When NiWSiO6 (P21) is calculated with r2SCAN+U, the cell volume V (36 atoms) is 411.5 Å³ and the volume per atom is 11.43 Å³.
When Ga1 Sb1 (P42/mnm) is calculated with SOGGA, the unit-cell volume (Z = 4) is 239.0 Å³.
We ran PBEsol on Mo5 W2 (I4/mmm) and found that its unit cell volume (14 atoms) is 216.1 Å³ and its volume per atom is 15.44 Å³.
We ran PET-OMAD-S+D3(BJ) (machine-learned potential) on ilmenite-type ZnGeO3 (R-3) and found that its cell volume V (hexagonal axes, Z = 6) is 292.4 Å³.
When NaPdGa (P4/nmm) is calculated with r2SCAN+rVV10, the unit-cell volume (6 atoms) is 119.5 Å³.
We ran PBE on B4 Lu1 V1 (Pbam) and found that its cell volume is 232.1 Å³ and its number of formula units Z is 4.
We ran PBE on NdPtIn (Pnma) and found that its cell volume V (Z = 4) is 281.9 Å³.
We ran LDA on H6 Ir1 Na1 Pb1 (P3m1) and found that its unit cell volume (9 atoms) is 95.68 Å³.
When Al3 Cu1 Ru2 (Amm2) is calculated with PBEsol, the unit-cell volume is 160.9 Å³ and the number of formula units Z is 2.
We ran PBEsol on Ba1 Ge2 O7 Sn1 (Imma) and found that its volume of the unit cell is 518.0 Å³ and its number of formula units Z is 4.
When As2 Se3 (C2/m) is calculated with PBE+D3(BJ), the cell volume V (20 atoms) is 458.0 Å³.
We ran PBEsol on Rh2 Ta1 V1 (P4/mmm) and found that its unit cell volume (4 atoms) is 57.22 Å³ and its volume per atom is 14.31 Å³.
We ran r2SCAN+rVV10 on Na2 Pd1 Sb2 (Cmcm) and found that its volume of the unit cell (Z = 4) is 522.8 Å³.
When Mg2 S3 Se1 (Pm) is calculated with r2SCAN, the cell volume is 129.6 Å³, the number of formula units Z is 1 and the volume per atom is 21.60 Å³.
We ran HSE06 on As1 Bi1 O4 (P21/m) and found that its conventional cell volume is 184.1 Å³, its number of atoms in the cell is 12 and its volume per atom is 15.34 Å³.
We ran PBEsol on Ca1 Cu4 Mg2 Sr1 (P4/mmm) and found that its unit cell volume is 308.4 Å³ and its number of formula units Z is 2.
We ran PBEsol on Ir1 Ni1 Sn8 (C222) and found that its cell volume is 448.3 Å³ and its number of formula units Z is 2.
When C1 Cr3 Fe3 Ge2 (Amm2) is calculated with r2SCAN, the unit cell volume is 214.7 Å³, the number of formula units Z is 2 and the volume per atom is 11.93 Å³.
When Ag1 Li1 (Fd-3m) is calculated with PBEsol, the unit cell volume (32 atoms) is 511.1 Å³ and the volume per atom is 15.97 Å³.
When Ag1 Mg2 Pd1 (Fm-3m) is calculated with r2SCAN, the cell volume (Z = 4) is 268.8 Å³ and the volume per atom is 16.80 Å³.
When Gd1 O6 Rb3 Sc2 (C2/m) is calculated with r2SCAN, the cell volume (24 atoms) is 375.4 Å³ and the volume per atom is 15.64 Å³.
When Ga7NAs6 (R3) is calculated with PBEsol, the cell volume V (hexagonal axes, 42 atoms) is 863.5 Å³ and the volume per atom is 20.56 Å³.
We ran r2SCAN on As1 La1 Rh1 (I41md) and found that its volume of the conventional unit cell is 264.4 Å³ and its number of formula units Z is 4.
We ran LDA on Ge1 O2 Sn1 (P4mm) and found that its unit-cell volume is 58.55 Å³ and its number of formula units Z is 1.